formula  symmetry  functional  result
white tin (elemental tin)  -  MACE-MPA-0 (machine-learned potential)  conventional cell volume 113.7 Å³; number of atoms in the cell 4
YPt<sub>5</sub>AlGa  No. 42  DFT (PBEsol)  unit-cell volume 499.0 Å³; number of formula units Z 4
ordered AlTa<sub>0.5</sub>Nb<sub>0.5</sub>S<sub>4</sub>  No. 71  DFT (PBEsol)  volume of the conventional unit cell (24 atoms) 464.3 Å³; volume per atom 19.34 Å³
IrSbTe  No. 29  PET-OMat-S+D3(BJ) (machine-learned potential)  volume of the conventional unit cell 263.0 Å³; number of atoms in the cell 12
HfAs  No. 63  rev-vdW-DF2  volume of the conventional unit cell 461.0 Å³; number of atoms in the cell 24
TiSi<sub>2</sub>O<sub>6</sub>  No. 5  PET-OMat-S (machine-learned potential)  unit cell volume 277.7 Å³; number of formula units Z 2
triclinic SbIBr2Cl8  P-1  r2SCAN+rVV10  unit-cell volume (12 atoms) 352.1 Å³; volume per atom 29.34 Å³
Nb2TiVSe8  C2/m  DFT (PBEsol)  unit-cell volume 490.2 Å³; number of atoms in the cell 24; volume per atom 20.42 Å³
AlBNP  No. 187  PET-MAD-S 1.6+D3(BJ) (machine-learned potential)  cell volume 63.68 Å³; number of atoms in the cell 4; volume per atom 15.92 Å³
BaP<sub>6</sub>Te  No. 11  r2SCAN meta-GGA  unit-cell volume (16 atoms) 488.5 Å³
hcp elemental magnesium  No. 194  LAK  conventional cell volume 44.53 Å³; number of atoms in the cell 2
K<sub>2</sub>HgSnS<sub>2</sub>Te<sub>2</sub>  No. 42  DFT (PBEsol)  volume of the conventional unit cell 1167 Å³; number of formula units Z 4
HgInGaTe<sub>4</sub>  No. 40  DFT (PBEsol)  conventional cell volume 919.6 Å³; number of formula units Z 4
CuGa<sub>2</sub>AsTe<sub>2</sub>  No. 119  PET-OMat-S (machine-learned potential)  unit-cell volume 320.2 Å³; number of formula units Z 2; volume per atom 26.68 Å³
NbAu<sub>4</sub>  No. 139  r2SCAN meta-GGA  cell volume (Z = 2) 175.2 Å³
LiTmSiO4  Pnma  r2SCAN meta-GGA  conventional cell volume (Z = 4) 324.5 Å³
Hf<sub>2</sub>MoAu  No. 225  HSE06 hybrid DFT  unit cell volume (16 atoms) 297.8 Å³; volume per atom 18.61 Å³
K<sub>2</sub>PtTe<sub>2</sub>  No. 71  AM05  conventional cell volume 326.6 Å³; number of atoms in the cell 10
AgTlTe  No. 63  r2SCAN meta-GGA  unit-cell volume 345.3 Å³; number of formula units Z 4
CsH<sub>2</sub>I  No. 59  WC  volume of the unit cell (Z = 2) 239.0 Å³
TiTa<sub>4</sub>Ir<sub>5</sub>  No. 123  r2SCAN meta-GGA  unit cell volume (Z = 1) 156.2 Å³
K2Ba4Sn7Sb2O24  P-1  r2SCAN meta-GGA  conventional cell volume 629.5 Å³; number of atoms in the cell 39; volume per atom 16.14 Å³
MgNiFeSnSe<sub>4</sub>  No. 59  r2SCAN+rVV10  cell volume V (Z = 4) 689.9 Å³
BaNi<sub>2</sub>Al  No. 67  r2SCAN meta-GGA  unit cell volume 3906 Å³; number of formula units Z 40